First-principles data

| Crystal | Space group | Functional | Result |
|---|---|---|---|
| tetragonal ZrS (zirconium monosulfide) | P4/nmm | DFT-r2SCAN | mean coefficient of linear thermal expansion at 100 K 7.9 ×10⁻⁶ K⁻¹; mean coefficient of linear thermal expansion at 200 K 11.2 ×10⁻⁶ K⁻¹; mean coefficient of linear thermal expansion at 300 K 12.2 ×10⁻⁶ K⁻¹; mean coefficient of linear thermal expansion at 400 K 12.6 ×10⁻⁶ K⁻¹; mean coefficient of linear thermal expansion at 500 K 12.8 ×10⁻⁶ K⁻¹; mean coefficient of linear thermal expansion at 700 K 13.1 ×10⁻⁶ K⁻¹ |
| monoclinic Lu2Si2O7 (lutetium pyrosilicate) | C2/m | DFT-r2SCAN | mean coefficient of linear thermal expansion at 1300 K 3.8 ×10⁻⁶ K⁻¹ |